Simulation summary

crystal	symmetry	system	method	remark	result
trigonal La2Mn3O9	P-3m1, No. 164	species: H2O	r2SCAN meta-GGA	-	energy release (−ΔE) on reactive uptake of H2O 0.80 eV per molecule; relative mass taken up as H2O in the first step 9.2 %
orthorhombic MgCdZn2O4	Amm2, No. 38	under biaxial strain of +1.2% in the (001) plane	DFT (PBE)	without LO-TO splitting	top zone-centre optical mode 546 cm⁻¹